DFT results

Compound; Symmetry; Case; Theory; Result
InAl2As3; No. 156; in the unit cell of InAl2Sb3; PBEsol; "mean distance to the nearest neighbour 2.668 Å; mean distance from the As site to its 4 nearest neighbours 2.722 Å"
calcium tungsten oxide; No. 88; (001)-oriented surface, slab thickness = 8.6 Å; PBE; "mean distance to the nearest neighbour 1.906 Å; distance between the film's outermost nuclei 7.662 Å; shortest distance between two atoms 1.783 Å"
Au3CuSn4; No. 12; (100)-oriented surface, slab thickness = 16.5 Å; PBE; "mean distance to the nearest neighbour 2.719 Å; distance between the film's outermost nuclei 15.93 Å; shortest distance between two atoms 2.578 Å"
ZrOSe; No. 198; (001)-oriented surface, slab thickness = 11.6 Å; PBEsol; "mean distance to the nearest neighbour 2.218 Å; distance between the film's outermost nuclei 9.909 Å; shortest distance between two atoms 1.899 Å"